Simulation summary

With LDA, we obtain for Mn2N [P6_3/mmc] a unit-cell volume (Z = 2) of 49.64 Å³. With MACE-MPA-0 (machine-learned potential), we obtain for K2InTiCl6 [R-3] a unit-cell volume (hexagonal axes) of 920.5 Å³ and a number of atoms in the cell of 30. With PBE, we obtain for InAl2N3 [I-4m2] a unit-cell volume of 147.0 Å³ and a number of formula units Z of 2. Calculations on (NO)(SO3F) [P1] with rev-vdW-DF2 yield a unit-cell volume of 96.88 Å³ and a number of atoms in the cell of 7. With MS-PBEl, we obtain for LiMgLa2Rh2Si4 [C222] a unit-cell volume of 366.5 Å³ and a number of formula units Z of 2. With r2SCAN, we obtain for Hf3NbFe2 [P4/mmm] a unit-cell volume of 102.4 Å³ and a number of atoms in the cell of 6. Calculations on Rb2CdFCl3 [Immm] with r2SCAN yield a unit-cell volume of 386.4 Å³, a number of atoms in the cell of 14 and a volume per atom of 27.60 Å³. With r2SCAN, we obtain for Pd5Bi2 [C2/m] a unit-cell volume of 505.7 Å³, a number of atoms in the cell of 28 and a volume per atom of 18.06 Å³.